{"compound": "CuRbO", "space_group": "No. 139", "system": "conduction-band electrons", "method": "r2SCAN with spin–orbit coupling", "maximum S²σ/τ at 300 K [×10¹⁰ W/(m K² s)]": 5.4, "maximum S²σ/τ at 600 K [×10¹⁰ W/(m K² s)]": 16, "maximum S²σ/τ at 900 K [×10¹⁰ W/(m K² s)]": 26}
{"compound": "Ru4MnCr", "space_group": "No. 38", "method": "r²SCAN", "Cr 3d partial density of states at the Fermi level per eV per Cr atom": 0.79, "Mn 3d partial density of states at the Fermi level per eV per Mn atom": 0.56, "Ru 4d partial density of states at the Fermi level per eV per Ru atom": 0.83}
{"compound": "Sn4Ni8CaSr", "space_group": "No. 97", "method": "r²SCAN", "avg. Bader charge (Sr) [e]": 1.33, "avg. Bader charge (Ca) [e]": 1.39, "avg. Bader charge (Ni) [e]": -0.38, "avg. Bader charge (Sn) [e]": 0.09}
{"compound": "ScFeLi2Si4O12", "space_group": "No. 5", "method": "r2SCAN+U", "formation energy from the elements [eV per atom]": -2.97}
{"compound": "Co2Sn5", "space_group": "C2/c", "method": "r²SCAN", "bare Drude plasma energy [eV]": 3.44, "minimum unscreened plasma energy over polarizations [eV]": 3.13, "lowest plasmon excitation energy [eV]": 15.05, "solar absorptance at zero transmittance [%]": 40, "luminous transmittance of a 10 nm thick film [%]": 13, "bandwidth of hyperbolic dispersion [eV]": 0.00}
{"compound": "MnMgSi", "space_group": "No. 62", "method": "r²SCAN", "elastic shear modulus [GPa]": 47, "Young's modulus E [GPa]": 114}
{"compound": "GaIn4PAs4", "space_group": "No. 44", "method": "HSE", "electron band mass [m_e]": 0.04}
{"compound": "LaOAt", "space_group": "P4/nmm", "system": "sheet, 2 layers", "method": "PET-MAD-S 1.6+D3(BJ) (machine-learned potential)", "energy of cleavage [J m⁻²]": 0.34}